r²SCAN gives Ti3C2N (I4/mmm) a resistivity from phonons at 300 K (in the basal plane) of 15.04 μΩ cm, a resistivity from phonons at 300 K (along c) of 13.62 μΩ cm, an electron-phonon coupling constant λ of 0.406 and an electrons' mean free path at 300 K of 8.871 nm.